{"formula": "tetragonal CuMnGaO4", "sg": "P4_122", "xc": "HSE", "highest Mn on-site moment magnitude within atom-centered spheres [Bohr magnetons]": 3.02, "highest Cu on-site moment magnitude within atom-centered spheres [Bohr magnetons]": 0.21}